compound, space group, system, theory, work function [eV]
Pt3Sb2, Ibam, "(110) surface, 11.1 Å film", HSE03, 4.58
tetragonal Si₂Zr₃, P4/mbm, (201)-oriented surface, r²SCAN+rVV10, 4.02
tetragonal Ga₂RuSc₃, P4/mmm, "(100)-oriented surface, RuGa₂ termination above 3 Sc", DFT-r2SCAN, 4.24
NbW4Mo, Cmm2, "(100) surface, 9.5 Å film", DFT-r2SCAN, 4.07
orthorhombic C₂NdNi, Amm2, "(011)-oriented surface, a half layer of Nd termination above Ni", DFT-r2SCAN, 2.10
Sr3EuRhO6, R-3c, "(10-11) surface, ending in O over SrEu", DFT-r2SCAN, 2.39
rhombohedral PtTe, R-3m, (0001)-oriented surface, DFT-r2SCAN, 4.44
tetragonal Rh₂ScSi₂, I4/mmm, "(001)-oriented surface, Sc termination above Si", DFT-r2SCAN, 3.01
MnAu2Sn6, Immm, "(001) surface, 14.3 Å film", optB88-vdW, 4.42
monoclinic Al₁₃Ru₄, C2/m, "(001)-oriented surface, a half layer of Al termination above 4 Al", DFT-r2SCAN, 4.11
MnNiAl2, P4/mmm, (101) surface, DFT-r2SCAN, 4.28
L21 AlNi₂Ta, -, "(111)-oriented surface, a half layer of Al termination above Ni", DFT-r2SCAN, 4.62
tetragonal AgMg₂Sn, P4/mmm, "(001)-oriented surface, Sn termination above Mg", DFT-r2SCAN, 4.29
rhombohedral NiS₂Te, R-3m, "(11-20)-oriented surface, 3.4 Å film", DFT-PBEsol, 5.40
C15 GdFe2, Fd-3m, "(110) surface, ending in Fe over GdFe", DFT-r2SCAN, 3.83
orthorhombic GaRuSc, Imma, "(101)-oriented surface, a half layer of Ga termination above Sc", DFT-r2SCAN, 3.48